Crystal; Space group; Method; Energy of formation [eV/atom]
LiLuTe2; R-3m; r²SCAN+rVV10; -1.46